Calculated properties

Sc6AsPS4 (No. 59) (superlattice, 2/2 stacking) was studied in DFT (r2SCAN), where its theoretical density equals 3.777 g cm⁻³, its mean nearest-neighbour (NN) spacing equals 2.624 Å, its unit cell dimension a equals 3.742 Å, its lattice constant b equals 5.273 Å, its cell length c equals 22.45 Å and its mean interatomic distance between arsenic and its 6 nearest neighbouring atoms equals 2.655 Å.
Bi3Ga5O12 (No. 6) was studied in DFT (r2SCAN), where its theoretical density equals 7.34 g cm⁻³, its decomposition energy (negative if stable) equals 20 meV per atom and its cohesive energy per atom equals 4.54 eV per atom.
Within DFT (r2SCAN), Rb2C2 (No. 189) is found to have a theoretical density of 2.95 g cm⁻³ and a cohesive energy per atom of 3.99 eV per atom.
Ba4MgIr3O12 (No. 166) was studied in DFT (r2SCAN), where its theoretical density equals 8.04 g cm⁻³.